According to rigid-ion Morse (force field), tetragonal ordered Sr₀.₅Ca₀.₅SnO₃ [P4/mmm] has a lowest ω_opt(Γ) (< 0 if imaginary) of -156.7 cm⁻¹.